Computed values

cadmium indium selenide (CdIn₂Se₄) (I-42m, #121); r²SCAN; energy of formation: -0.74 eV/atom
Rb3KNa2Bi2 (P3m1); r2SCAN+rVV10; energy of formation: -0.51 eV/atom
S₂Te₂VW (P-6m2, #187); rVV10; energy of formation: -0.42 eV/atom
C₃SiV₆ (P2₁/m, #11); r²SCAN; energy of formation: -0.55 eV/atom
KBe₄As₃ (potassium beryllium arsenide) (P4/mmm, #123); r²SCAN; energy of formation: -0.36 eV/atom
intermetallic ErNi₄Cd (F-43m, #216); r²SCAN; energy of formation: -0.36 eV/atom
Ta3V8Al (R3m); r²SCAN; energy of formation: -0.08 eV/atom
Al₂As₅Ga₄Sb (C2, #5); GGA-PBEsol; energy of formation: -0.03 eV/atom